{"compound": "RbCa2Cl5", "space_group": "Immm", "system": "(100) surface, 4.2 Å film", "method": "HSE12", "theoretical minimum vertical band gap [eV]": 6.301}
{"compound": "hexagonal SZn", "system": "+0.75% [0001]/[1-100] shear strain", "method": "HSE06", "theoretical minimum vertical band gap [eV]": 3.450, "experimental value": "unstrained SZn (2H, P63mc): band gap = 3.91 eV (2 K, gap at Gamma)"}